Simulation summary

With r2SCAN meta-GGA, we obtain for As6 Ga4 In3 P1 (Cm) a V/N of 24.7 Å³ per atom.

Calculations on Al2 O4 Sr1 (C2) (+0.75% biaxial strain in the (010) plane) with DFT (PBEsol) yield a static dielectric constant of 11.9.

With DFT-LDA, we obtain for La2 O6 Sc1 Y1 (R3) an E$_{f}$ of -3.77 eV per atom.

With r2SCAN meta-GGA, we obtain for Au5 Nb1 Zr6 (Cmmm) an Im ε$_{inter}$ at ħω = 0.5 eV of 104, an Im ε$_{inter}$ at ħω = 0.75 eV of 49, an Im ε$_{inter}$ at ħω = 1 eV of 35, an Im ε$_{inter}$ at ħω = 1.25 eV of 33, an Im ε$_{inter}$ at ħω = 1.5 eV of 24 and an Im ε$_{inter}$ at ħω = 2 eV of 16.

Calculations on negative charge carriers (e⁻) in N2 Ti1 Zn1 (I$\bar{4}$2d) with r2SCAN with spin–orbit coupling yield a peak thermoelectric power factor per relaxation time at room temperature of 3.6 ×10¹⁰ W/(m K² s), a peak thermoelectric power factor per relaxation time at 600 K of 9.7 ×10¹⁰ W/(m K² s) and a peak thermoelectric power factor per relaxation time at 900 K of 17 ×10¹⁰ W/(m K² s).

With HSE06+D3(BJ), we obtain for C2 Cl16 Si6 (P$\bar{1}$) (at 3 GPa) a calculated smallest valence-to-conduction band gap at the same k-point of 5.800 eV.

With HSE06 hybrid DFT, we obtain for lead at the germanium position (next to 6 Pd and 3 Sc) in Ge1 Pd1 Sc1 (P31m) (1 in 9) (remark: doubtful: it includes the strain energy of another functional's geometry) a substitution energy E$_{sub}$ of 1.11 eV.

With r2SCAN meta-GGA, we obtain for La2ThScNi3Cu (Pmm2) a shear elastic modulus of 21 GPa and an E of 56 GPa.

Calculations on Co1 Ni1 Ti2 (111) (Fm$\bar{3}$m) with r2SCAN meta-GGA yield a work function φ of 3.54 eV.

With r2SCAN meta-GGA, we obtain for Al1 H1 Si1 Sr1 (P3m1) (remark: signs depend on the cell's orientation) a lattice-mediated part of the Pockels coefficient r$_{33}$ of 1.32 pm/V, a lattice-mediated part of the Pockels coefficient r$_{51}$ of 0.92 pm/V, a lattice-mediated part of the Pockels coefficient r$_{22}$ of 0.59 pm/V and a lattice-mediated part of the Pockels coefficient r$_{13}$ of 1.13 pm/V.

Calculations on a film of SrF$_{2}$(110) (Fm$\bar{3}$m) on LaCuOS(102) (P4/nmm) with r2SCAN+rVV10 with HSE06 band edges yield a VBO (film − the substrate) of -5.30 eV and a CBO (film − the substrate) of 0.913 eV.

With r2SCAN meta-GGA, we obtain for In4Al2P5As (P3m1) (-1.6% biaxial strain in the (0001) plane) a V/N of 23.7 Å³ per atom.